Simulation summary

Crystal  Space group  Method  Elastic constant (C44) [GPa]  Elastic constant (C55) [GPa]  Elastic constant (C66) [GPa]
Al5Pd2La  Immm  r²SCAN  46.9  54.6  69.6